First-principles data

Calculations on Nb₂LaBaO₇ (Imma, no. 74) with r²SCAN yield a total spin moment per formula unit of 1.00 μB. With r²SCAN, we obtain for Sn₇Mn₄Tm₄ (I4/mmm, no. 139) (remark: 4f moments left out) a net moment of 0.00 μB per formula unit. Calculations on Fe₂PtCo (P2/m, no. 10) with GGA-PBE (remark: another spin order may be lower) yield a total magnetic moment per formula unit of 7.43 μB. With r²SCAN, we obtain for Ga₂Pt₉Cr (P4/mmm, no. 123) a magnetic moment of 2.75 μB per formula unit.